Simulation summary

DFT-PBEsol gives Y<sub>2</sub>SbTe (R3m) a volume of 28.8 Å³/atom. DFT-HSE06 gives Rb<sub>2</sub>KMnF<sub>6</sub> (I4/m) a sizes of the largest moments within atomic spheres (Mn) of 3.30 μB. DFT-HSE06 predicts that substitutional C on the N site in SrCaNF (R3m) has a transition level above valence band (+1/0) of 1.20 eV, a transition level below conduction band (+1/0) of 1.65 eV, a transition level above valence band (0/-1) of 1.98 eV and a transition level below conduction band (0/-1) of 0.87 eV. DFT-r2SCAN gives Zn<sub>4</sub>Ta<sub>2</sub>O<sub>9</sub> (P-3c1) a rms displacement along one axis at 298 K (Zn) of 0.088 Å, a rms displacement along one axis at 298 K (Ta) of 0.064 Å and a rms displacement along one axis at 298 K (O) of 0.082 Å. MS2 predicts that Ga3PAs2 (Imm2) (on the lattice of Al3PAs2) has a computed smallest direct gap of 1.325 eV. DFT-r2SCAN predicts that eta-Nb<sub>3</sub>Fe<sub>3</sub>N has a density of 8.16 g/cm³, an energy above competing phases of -16 meV/atom, a cohesive energy of 5.92 eV/atom and a states at Fermi level of 0.43 per eV per atom. r²SCAN + spin-orbit coupling predicts that conduction electrons in CuHgInTe<sub>3</sub> (Cm) (remark: The undoped crystal's own electrons and holes change the coefficient by 10 μV/K or more up to 10¹⁸ per cm³ at 300 K, up to 10¹⁸ at 600 K and up to 10¹⁹ at 900 K, and the second set's often at heavier doping and lower temperature too. Those values hang on the gap, and on giving electrons and holes the same relaxation time. r2SCAN usually makes a gap too narrow. HSE06 gives these bands a gap of 0.34 eV) has a Seebeck coefficient at 300 K (doping 1e+18 per cm³) of -91 μV/K and a Seebeck coefficient at 300 K (doping 1e+19 per cm³) of -45 μV/K. DFT-r2SCAN gives Eu2GeB2O8 (Pbcn) an electron mass (along b) of 12 m_e, an electron mass (along c) of 16 m_e and an electron mass (along a) of 26 m_e.